Calculated properties

GGA-PBEsol run on GeSnO4 (Cmmm, #65) finished: volume of the conventional unit cell = 129.5 Å³, number of formula units Z = 2